formula; system; theory; remark; result
amorphous ZrSiO4; Ti on Zr's site, mean over sites; hybrid DFT (HSE06); "this method missed its lab check; a learned potential made the glass"; "vertical defect level above E_v, charge state +1 to 0 2.48 eV; +1 → 0 charge transition level below the conduction band bottom, atoms fixed in the relaxed structure of charge state +1 3.13 eV; vertical defect level above E_v, charge state 0 to -1 5.51 eV; 0 → -1 charge transition level below the conduction band bottom, atoms fixed in the relaxed structure of charge state 0 0.05 eV; vertical defect level above E_v, charge state -1 to 0 3.10 eV; -1 → 0 charge transition level below the conduction band bottom, atoms fixed in the relaxed structure of charge state -1 2.47 eV"
LaAlO3 glass; oxygen vacancy defect, site-averaged; hybrid DFT (HSE06); "this method missed its lab check; a learned potential made the glass"; "vertical defect level above E_v, charge state 0 to +1 1.67 eV; 0 → +1 charge transition level below the conduction band bottom, atoms fixed in the relaxed structure of charge state 0 3.59 eV; vertical defect level above E_v, charge state -1 to 0 3.72 eV; -1 → 0 charge transition level below the conduction band bottom, atoms fixed in the relaxed structure of charge state -1 1.53 eV"
amorphous Si3N4; Au on Si's site, mean over sites; hybrid DFT (HSE06); "this method missed its lab check in oxides; a learned potential made the glass"; "vertical defect level above E_v, charge state 0 to -1 2.06 eV; 0 → -1 charge transition level below the conduction band bottom, atoms fixed in the relaxed structure of charge state 0 2.23 eV; vertical defect level above E_v, charge state -1 to -2 3.15 eV; -1 → -2 charge transition level below the conduction band bottom, atoms fixed in the relaxed structure of charge state -1 1.14 eV; vertical defect level above E_v, charge state -2 to -1 1.32 eV; -2 → -1 charge transition level below the conduction band bottom, atoms fixed in the relaxed structure of charge state -2 2.89 eV"
ZrO2 glass; zirconium-site gallium, site-averaged; hybrid DFT (HSE06); "this method missed its lab check; a learned potential made the glass; only 2 of 6 sites gave a value"; "vertical defect level above E_v, charge state -2 to -3 5.24 eV; -2 → -3 charge transition level below the conduction band bottom, atoms fixed in the relaxed structure of charge state -2 -0.08 eV"
amorphous SiO2; interstitial Cu, mean over sites; hybrid DFT (HSE06); "this method missed its lab check; a learned potential made the glass; HSE06 spreads holes too much in silica; often inside a band"; "vertical defect level above E_v, charge state +1 to +2 -0.69 eV; +1 → +2 charge transition level below the conduction band bottom, atoms fixed in the relaxed structure of charge state +1 8.19 eV"
La2Si2O7 glass; carbon at an interstitial site, site-averaged; hybrid DFT (HSE06); "this method missed its lab check; a learned potential made the glass"; "vertical defect level above E_v, charge state -2 to -1 2.45 eV; -2 → -1 charge transition level below the conduction band bottom, atoms fixed in the relaxed structure of charge state -2 3.38 eV; vertical defect level above E_v, charge state -3 to -2 2.07 eV; -3 → -2 charge transition level below the conduction band bottom, atoms fixed in the relaxed structure of charge state -3 3.83 eV; vertical defect level above E_v, charge state -3 to -4 5.36 eV; -3 → -4 charge transition level below the conduction band bottom, atoms fixed in the relaxed structure of charge state -3 0.54 eV"
Al2HfO5 glass; hafnium-site yttrium, site-averaged; hybrid DFT (HSE06); "this method missed its lab check; a learned potential made the glass"; "vertical defect level above E_v, charge state 0 to -1 2.68 eV; 0 → -1 charge transition level below the conduction band bottom, atoms fixed in the relaxed structure of charge state 0 3.10 eV"
HfSiO4 glass; silicon-site boron, site-averaged; hybrid DFT (HSE06); "this method missed its lab check; a learned potential made the glass; only 3 of 6 sites gave a value"; "vertical defect level above E_v, charge state -1 to 0 0.24 eV; -1 → 0 charge transition level below the conduction band bottom, atoms fixed in the relaxed structure of charge state -1 5.67 eV"